Calculated properties

Within r2SCAN+rVV10, SrZrP2 [R-3m] is found to have a ρ of 4.37 g/cm3, an energy above the convex hull of competing phases of -27 meV atom⁻¹, an E_coh per atom of 5.20 eV atom⁻¹ and a total density of states (TDOS) at EF of 0.10 per eV per atom.
Ta2GeC [P6_3/mmc] was studied in r2SCAN, where its ρ equals 13.11 g/cm3, its energy above the convex hull of competing phases equals 0 meV atom⁻¹, its E_coh per atom equals 7.39 eV atom⁻¹ and its total density of states (TDOS) at EF equals 0.29 per eV per atom.
Within r2SCAN, ScMnBe4 [F-43m] (no spin) is found to have a ρ of 3.61 g/cm3, an E_coh per atom of 3.76 eV atom⁻¹ and a total density of states (TDOS) at EF of 0.86 per eV per atom.
Li8V9O12(AsO4)7 [Pm] was studied in r2SCAN+U, where its ρ equals 3.82 g/cm3 and its energy above the convex hull of competing phases equals 0 meV atom⁻¹.
Within PBE, CsCr5Se8 [C2/m] is found to have a ρ of 5.43 g/cm3 and an E_coh per atom of 3.68 eV atom⁻¹.
Within r2SCAN+rVV10, MnGa2Se4 [I-4] is found to have a ρ of 4.92 g/cm3, an energy above the convex hull of competing phases of -10 meV atom⁻¹ and an E_coh per atom of 3.68 eV atom⁻¹.
Ba3CaMn3O9 [P-6m2] was studied in r2SCAN+U, where its ρ equals 5.65 g/cm3.
Sr2NiMnO6 [P-3m1] was studied in r2SCAN, where its ρ equals 5.28 g/cm3, its energy above the convex hull of competing phases equals 27 meV atom⁻¹ and its E_coh per atom equals 5.11 eV atom⁻¹.
Within r2SCAN, Bi3O4Cl [C2/c] is found to have a ρ of 7.90 g/cm3, an energy above the convex hull of competing phases of -3 meV atom⁻¹ and an E_coh per atom of 3.79 eV atom⁻¹.
Ba2Be2HfO6 [C2/m] was studied in r2SCAN, where its ρ equals 6.41 g/cm3 and its E_coh per atom equals 6.42 eV atom⁻¹.
Ag3FeCl6 [R3] was studied in r2SCAN+rVV10, where its ρ equals 4.49 g/cm3 and its E_coh per atom equals 3.09 eV atom⁻¹.
half-Heusler VRuSb was studied in r2SCAN, where its ρ equals 8.39 g/cm3 and its E_coh per atom equals 4.82 eV atom⁻¹.
Ag2Cd5In4Se12 [P2_1] was studied in r2SCAN+rVV10, where its ρ equals 5.60 g/cm3, its energy above the convex hull of competing phases equals 34 meV atom⁻¹ and its E_coh per atom equals 3.04 eV atom⁻¹.
NaCuV2O6 [C2/c] was studied in r2SCAN, where its ρ equals 3.54 g/cm3, its energy above the convex hull of competing phases equals -4 meV atom⁻¹ and its E_coh per atom equals 5.35 eV atom⁻¹.
Within PBE, PrSeCl [Pnma] is found to have a ρ of 5.66 g/cm3 and an energy above the convex hull of competing phases of 25 meV atom⁻¹.
Within r2SCAN+rVV10, Sb2S3 [C2/m] is found to have a ρ of 4.43 g/cm3, an energy above the convex hull of competing phases of 69 meV atom⁻¹ and an E_coh per atom of 3.21 eV atom⁻¹. In the lab, Sb2S3 (Pnma) shows a cohesive energy of 3.12 eV per atom (heats of formation). In the lab, Sb2S3 (orthorhombic, Pnma) shows a density of 4.64 g/cm³.